DFT results

Q: What does MACE-MPA-0 (machine-learned potential) give for F<sub>2</sub>SeTeY<sub>2</sub> (C2/m)?
A: The unit-cell volume is 566.9 Å³ and the number of formula units Z is 4.

Q: What does LAK give for NbW<sub>3</sub> (Fm-3m)?
A: The unit cell volume is 268.3 Å³ and the number of atoms in the cell is 16.

Task: estimate the PW91 result for hexagonal-diamond Ge.
Answer: unit cell volume (4 atoms) 96.45 Å³

Q: What does r²SCAN give for CoCu (Pm-3m)?
A: The unit cell volume is 22.26 Å³, the number of atoms in the cell is 2 and the volume per atom is 11.13 Å³.

Q: What does r2SCAN+rVV10 give for BaAgAsSe3 (C2/m)?
A: The cell volume V (Z = 4) is 669.1 Å³ and the volume per atom is 27.88 Å³.

Task: estimate the r2SCAN+D3(BJ) result for Ca<sub>2</sub>CdPd<sub>2</sub> (C2/m).
Answer: unit-cell volume (10 atoms) 221.1 Å³ and volume per atom 22.11 Å³

Q: What does PET-OMAD-S+D3(BJ) (machine-learned potential) give for Cd<sub>6</sub>SSe<sub>5</sub> (Cm)?
A: The volume of the unit cell is 640.5 Å³ and the number of atoms in the cell is 24.

Q: What does r²SCAN give for Ge<sub>3</sub>MgO<sub>6</sub> (R-3)?
A: The unit cell volume (hexagonal axes, 60 atoms) is 713.4 Å³.

Q: What does SevenNet-0 (machine-learned potential) give for Ca2ZrTaO6 (P4/mmm)?
A: The conventional cell volume (10 atoms) is 137.7 Å³ and the volume per atom is 13.77 Å³.

Task: estimate the r²SCAN result for Ga<sub>3</sub>Zr<sub>2</sub> (Fdd2).
Answer: unit cell volume (40 atoms) 717.6 Å³

Task: estimate the rSCAN result for Ti (Fm-3m).
Answer: conventional cell volume 68.67 Å³, number of atoms in the cell 4 and volume per atom 17.17 Å³

Q: What does GGA-PBEsol give for K<sub>2</sub>PtS<sub>2</sub> (Cmc2<sub>1</sub>)?
A: The unit cell volume is 486.7 Å³, the number of formula units Z is 4 and the volume per atom is 24.34 Å³.

Task: estimate the MACE-MPA-0 (machine-learned potential) result for CdPb<sub>3</sub>S<sub>4</sub> (Pm-3m).
Answer: cell volume V (Z = 1) 206.3 Å³

Q: What does r²SCAN give for Mn<sub>3</sub>Pd<sub>2</sub>V (Cmmm)?
A: The volume of the unit cell is 175.9 Å³ and the number of atoms in the cell is 12.

Task: estimate the HSE06 result for NaBa7Nb4V4O24 (Cm).
Answer: unit cell volume 1035 Å³ and number of formula units Z 2

Task: estimate the PET-OMAD-S (machine-learned potential) result for TiZrB4 (P6/mmm).
Answer: cell volume (6 atoms) 55.32 Å³

Q: What does SevenNet-l3i5 (machine-learned potential) give for AlNbZr (P6<sub>3</sub>/mmc)?
A: The unit cell volume is 113.6 Å³ and the number of atoms in the cell is 6.

Q: What does GGA-PBEsol give for CoFe<sub>4</sub>Ni<sub>5</sub> (P4/mmm)?
A: The cell volume V (10 atoms) is 106.6 Å³ and the volume per atom is 10.66 Å³.

Q: What does PET-MAD-S 1.6 (machine-learned potential) give for AgMg<sub>4</sub>Y (Pmma)?
A: The cell volume (Z = 2) is 279.0 Å³.

Q: What does GGA-PBE give for GePSbZn<sub>2</sub> (P4mm)?
A: The volume of the conventional unit cell is 112.4 Å³ and the number of atoms in the cell is 5.

Q: What does SevenNet-0+D3(BJ) (machine-learned potential) give for YScAl2O6 (P-3m1)?
A: The conventional cell volume is 111.2 Å³ and the number of atoms in the cell is 10.

Task: estimate the r²SCAN result for WCrNiIr (Pmmm).
Answer: unit cell volume 52.40 Å³ and number of atoms in the cell 4

Q: What does SevenNet-l3i5 (machine-learned potential) give for AlZr (P4/mmm)?
A: The cell volume (2 atoms) is 38.79 Å³.

Q: What does r²SCAN give for S<sub>4</sub>Ta<sub>5</sub>V (Aem2)?
A: The unit cell volume (40 atoms) is 710.4 Å³.